Calculated properties

compound & space group & method & imaginary part of the dielectric constant due to interband transitions at 0.5 eV & imaginary part of the dielectric constant due to interband transitions at 0.75 eV & imaginary part of the dielectric constant due to interband transitions at 1 eV & imaginary part of the dielectric constant due to interband transitions at 1.25 eV & imaginary part of the dielectric constant due to interband transitions at 1.5 eV & imaginary part of the dielectric constant due to interband transitions at 2 eV \\
\hline
rhombohedral SrIrInSn & R3m & r²SCAN & 11 & 13 & 19 & 28 & 18 & 14 \\